Compound  Space group  Functional  Magnetic polarization J [T]  Spin polarization P at the Fermi energy [%]
tetragonal Pd₆PtCu  P4/mmm  r2SCAN  0.22  -48